M′-SmTaO4, absolute temperature 600 K by r2SCAN => cubic force at classical thermal amplitudes (% of harmonic) 20, percent 4-phonon contribution to τ⁻¹ of heat-carrying phonons 8, wave-like tunneling share of κL in percent 12
marokite (CaMn2O4) by PBE => longitudinal sound speed cl 6.04 km s⁻¹, shear wave velocity 3.63 km s⁻¹, Debye temperature 524 K